Task: estimate the r²SCAN with HSE06 band edges result for V on Bi's site in BiVO4 [Pbcn] (remark: further charges may be stable).
Answer: unpaired-electron count n_unp at a net charge of +2 0.00, unpaired-electron count n_unp at a net charge of +1 1, unpaired-electron count n_unp at a net charge of 0 2 and unpaired-electron count n_unp at a net charge of -1 3

Q: What does DFT-r2SCAN give for the Y-Zr-Pd compound Y₂ZrPd₉ [P4/mmm]?
A: The volume-normalised absorption cross-section of a small spherical particle in water over 400–700 nm is 8.1 μm²/μm³ and the volume-normalised absorption cross-section of a small spherical particle in water over 700–1350 nm is 2.8 μm²/μm³.

Task: estimate the DFT-r2SCAN result for Nb₆CP₂ [P2₁/c].
Answer: ε_2 at 3 eV excluding the intraband (Drude) term 18 and ε_2 at 5 eV excluding the intraband (Drude) term 12

Q: What does r²SCAN+SOC give for francium rubidium hydride (FrRb₃H₄) [I4/mmm]?
A: The spin splitting of the valence band is 0.00 meV, the linear-in-k valence-band spin-splitting parameter is 0.00 eV Å, the conduction-band spin splitting Δ_c is 0.00 meV and the coefficient α of the linear-in-k spin splitting in the conduction band is 0.00 eV Å.

Q: What does r²SCAN+U give for KSr2NpO5 [Immm]?
A: The magnetic moment is 0.00 μ_B/atom.

Task: estimate the DFT-r2SCAN result for the Ca-Pt compound Ca₆Pt₅ [Immm].
Answer: average atomic basin volume of calcium from Bader analysis 13.7 Å³ and average atomic basin volume of platinum from Bader analysis 33.6 Å³

Task: estimate the r²SCAN+SOC result for p-type conduction in Sm-Mg-Ga compound SmMgGa [P6̄2m] (remark: The undoped crystal's own electrons and holes change the coefficient by 10 μV/K or more up to 10²⁰ per cm³ at 300 K, up to 10²¹ at 600 K and up to 10²¹ at 900 K, and the second set's often at heavier doping and lower temperature too. Those values, of which some even have their sign reversed, hang on the overlap, and on giving electrons and holes the same relaxation time. r2SCAN can close a real gap. In the DFT code and without spin-orbit coupling, HSE06 gives these bands no gap).
Answer: absolute Seebeck coefficient S(T = 900 K) at doping level N = 1e+18 cm⁻³ -35 μV/K, absolute Seebeck coefficient S(T = 900 K) at doping level N = 1e+19 cm⁻³ -34 μV/K, absolute Seebeck coefficient S(T = 900 K) at doping level N = 1e+20 cm⁻³ -27 μV/K and absolute Seebeck coefficient S(T = 900 K) at doping level N = 1e+21 cm⁻³ 43 μV/K

Q: What does DFT-r2SCAN give for BaGeTeO₆ [P312]?
A: The density is 5.44 g/cm³, the energy relative to competing phases is -55 meV per atom and the cohesive energy per atom is 4.76 eV atom⁻¹.